DFT results

formula, symmetry, case, theory, remark, formation energy with Fermi level in mid gap [eV]
YMgAlSe4, Imma, "vacant Se site (VSe), most favourable growth environment for this defect, position 8i, (x, y, z) = (0.24, 0.25, 1.0)", r2SCAN+rVV10 with HSE06 band edges, further charges may be stable, 0.38
Zn2BeO3, Imm2, "F on O's site, site 2b at 0 0.5 0.3, in the growth that favours it most", r2SCAN with HSE06 band edges, -, -0.56
Rb2YScTe4, P2/m, "Zr on Sc's site, in the growth that favours it most", r2SCAN+rVV10 with HSE06 band edges, -, 0.03
indium monoarsenide, -, "Ge substitutional on In (GeIn), at the defect's most favorable μ limit", r2SCAN+rVV10 with HSE06 band edges, -, 0.08
4H-SiC, P63mc, "Cl on C's site, site 2b at 1/3 2/3 0.44, in the growth that favours it most", r2SCAN with HSE06 band edges, -, 6.04
orthorhombic CaZrO3, Pnma, "Zr vacancy, in the growth that favours it most", r2SCAN with HSE06 band edges, -, 2.67
cubic indium mononitride, -, "vacant In site (VIn), in equilibrium with the host's decomposition products", r2SCAN with HSE06 band edges, further charges may be stable, 3.96
YAM (yttrium aluminium monoclinic), -, "Mg substitutional on Al (MgAl), Wyckoff 4e, fractional coordinates (0.35, 0.68, 0.89), defect formation energy minimized over allowed chemical potentials", r2SCAN with HSE06 band edges, -, 0.44
Ta4Co5As5, I-4, "vacant As site (VAs), 2c site at fractional coordinates (0, 0.5, 0.25), growth optimized for forming this defect", r2SCAN with HSE06 band edges, further charges may be stable, 4.16
BiSb3Te6, P2_1/m, "vacant Te site (VTe), Wyckoff 2e, fractional coordinates (0.57, 0.25, 0.89), defect formation energy minimized over allowed chemical potentials", r2SCAN+rVV10 with HSE06 band edges, further charges may be stable, 1.46
olivine-type Mg2SiS4, -, "vacant Mg site (VMg), 4c site at fractional coordinates (0.23, 0.25, 0.49), growth optimized for forming this defect", r2SCAN with HSE06 band edges, further charges may be stable, 0.67
SrMg3SiN4, I4_1/a, "Co substitutional on Mg (CoMg), 16f site at (0.02, 0.41, 0.56), most favorable growth conditions for the defect", r2SCAN with HSE06 band edges, -, 1.33
P4ON6, Pnnm, "C on N's site, site 4g at 0.1 0.14 0, in equilibrium with the phases into which the crystal would decompose", r2SCAN with HSE06 band edges, further charges may be stable, 1.24
Ba2CaTe3, P-3m1, "Ca self-interstitial (Ca_i), at the defect's most favorable μ limit", r2SCAN+rVV10 with HSE06 band edges, -, 0.27
scheelite-type ScVO4, I41/a, "Pr on Sc's site, in the growth that favours it most", r2SCAN with HSE06 band edges, further charges may be stable, 0.99
lead tetraborate, Pmn2_1, "Tl substitutional on Pb (TlPb), at the defect's most favorable μ limit", r2SCAN with HSE06 band edges, -, -0.02
Ruddlesden-Popper Ca3Ti2O7, -, "H interstitial defect (H_i), at the defect's most favorable μ limit", r2SCAN with HSE06 band edges, -, 0.05
AgZn2GaSe4, I-42m, "Sr substitutional on Ag (SrAg), at the defect's most favorable μ limit", r2SCAN with HSE06 band edges, -, 1.60
BaLa2ZnO5, I4/mcm, "Li substitutional on Zn (LiZn), at the defect's most favorable μ limit", r2SCAN with HSE06 band edges, -, -0.86
ceria (ceric oxide), Fm-3m, "H interstitial defect (H_i), at the defect's most favorable μ limit", r2SCAN with HSE06 band edges, -, 0.55
Sr3TeS2, Immm, "H interstitial defect (H_i), at the defect's most favorable μ limit", r2SCAN+rVV10 with HSE06 band edges, -, 1.78
Dy2OS2, Pnma, "interstitial S, in the growth that favours it most", r2SCAN with HSE06 band edges, -, 0.98
niocalite (Ca7NbSi4O17F), -, "H interstitial defect (H_i), at the defect's most favorable μ limit", r2SCAN with HSE06 band edges, -, 1.12
ordered Cd0.5Zn0.5S, P-4m2, "Ni substitutional on Zn (NiZn), at the defect's most favorable μ limit", r2SCAN with HSE06 band edges, -, 0.45